Computed values

| Crystal | Space group | Method | Result |
|---|---|---|---|
| RbGeBr3 | R3m | r2SCAN+rVV10 | total magnetic moment per formula unit 0.00 μB |
| intermetallic CoNi | Pm-3m, #221 | LDA | total magnetic moment 2.23 μB per formula unit |